Simulation summary

We ran PBEsol on CdS2Zn in P-4m2 and found that its volume of the unit cell is 87.11 Å³ and its number of formula units Z is 1.

We ran rev-vdW-DF2 on Cl2Sb2WZr in P-6m2 and found that its unit cell volume (6 atoms) is 136.4 Å³.

We ran r2SCAN+rVV10 on F2O4Pb2S in C2/c and found that its unit cell volume is 512.6 Å³, its number of formula units Z is 4 and its volume per atom is 14.24 Å³.

We ran HISS on AlGaRu2Ta2 in Amm2 and found that its unit cell volume is 178.8 Å³ and its number of formula units Z is 2.

We ran PET-OMat-S+D3(BJ) (machine-learned potential) on N2SiZn in R3m and found that its cell volume V (hexagonal axes) is 125.9 Å³ and its number of formula units Z is 3.

When Co7Rh in I4/mmm is calculated with r2SCAN, the conventional cell volume is 183.6 Å³ and the number of atoms in the cell is 16.

When GeNi in P63/mmc is calculated with HSE06, the conventional cell volume is 54.71 Å³ and the number of formula units Z is 2.

We ran SCAN on O4PtTe in I-4 and found that its unit cell volume (Z = 2) is 177.8 Å³ and its volume per atom is 14.82 Å³.

We ran r2SCAN on F6MoNb in P4/mmm and found that its cell volume is 139.1 Å³ and its number of atoms in the cell is 8.

When luzonite-type As4GaIn3 in P-43m is calculated with PBEsol, the volume of the conventional unit cell is 214.2 Å³, the number of formula units Z is 1 and the volume per atom is 26.77 Å³.

When AgCdCuSe4Sn in I-4 is calculated with r2SCAN, the unit cell volume is 419.5 Å³ and the number of atoms in the cell is 16.

We ran SevenNet-l3i5 (machine-learned potential) on Ca2O4Pb in Fmmm and found that its unit-cell volume (28 atoms) is 437.2 Å³.

We ran PET-MAD-S 1.6 (machine-learned potential) on HgInPSe in R3m and found that its conventional cell volume (hexagonal axes) is 328.1 Å³, its number of formula units Z is 3 and its volume per atom is 27.34 Å³.

When Tl3TaSe4 in I-43m is calculated with PET-OMat-S (machine-learned potential), the unit-cell volume (Z = 2) is 526.4 Å³.

We ran PBEsol on CuInO2 in P3m1 and found that its conventional cell volume (4 atoms) is 54.31 Å³.

We ran PBEsol on N2PbZr in R-3m and found that its unit cell volume (hexagonal axes, 12 atoms) is 174.0 Å³.

When B12Zr in Fm-3m is calculated with SCAN+rVV10, the conventional cell volume is 401.1 Å³, the number of atoms in the cell is 52 and the volume per atom is 7.713 Å³.

When AlBaPdSr in R3m is calculated with optB86b-vdW, the unit cell volume (hexagonal axes) is 420.7 Å³ and the number of formula units Z is 3.

We ran r2SCAN on La3Ru7 in P321 and found that its unit-cell volume (Z = 8) is 1597 Å³ and its volume per atom is 19.96 Å³.

We ran r2SCAN+rVV10 on Be4Se5Zn in R3m and found that its unit cell volume (hexagonal axes) is 543.3 Å³ and its number of atoms in the cell is 30.

When Cl3Cs in R-3m is calculated with LDA, the conventional cell volume (hexagonal axes, Z = 3) is 335.8 Å³ and the volume per atom is 27.99 Å³.

When Rh4TiZnZr2 in R-3m is calculated with PBEsol, the unit cell volume (hexagonal axes) is 375.4 Å³ and the number of atoms in the cell is 24.

We ran r2SCAN on Bi2CaS6Zr in P-3m1 and found that its volume of the unit cell (Z = 1) is 257.6 Å³.

We ran PBEsol on SnTe8Ti3 in P-4 and found that its volume of the conventional unit cell (12 atoms) is 327.1 Å³.

We ran SevenNet-l3i5 (machine-learned potential) on AsBiNi2Zn2 in P4mm (remark: doubtful: it relaxed to a cell whose proportions differ from the given one's by over 8%) and found that its conventional cell volume (Z = 1) is 97.69 Å³.

When Ti3Nb in Amm2 is calculated with rev-vdW-DF2 (remark: doubtful: it relaxed to a cell whose proportions differ from the given one's by over 8%), the unit cell volume is 137.4 Å³, the number of atoms in the cell is 8 and the volume per atom is 17.17 Å³.

We ran PBEsol on cubic O3SrTi in Pm-3m and found that its unit-cell volume is 59.33 Å³ and its number of atoms in the cell is 5.

We ran MS2 on NaO6Si2V pyroxene and found that its unit-cell volume (40 atoms) is 426.4 Å³.

We ran PET-OMAD-S (machine-learned potential) on Al2RhRu2Ti in Cmmm and found that its cell volume V (12 atoms) is 161.5 Å³.

We ran PBEsol on GeMg4N8Sn3 in P1 and found that its conventional cell volume is 213.8 Å³, its number of formula units Z is 1 and its volume per atom is 13.36 Å³.

We ran r2SCAN on TaVPd4 in Pmmm and found that its conventional cell volume is 90.18 Å³ and its number of atoms in the cell is 6.

We ran PET-OMAD-S (machine-learned potential) on CGe3Sn4 in P-43m and found that its cell volume V is 199.1 Å³, its number of formula units Z is 1 and its volume per atom is 24.89 Å³.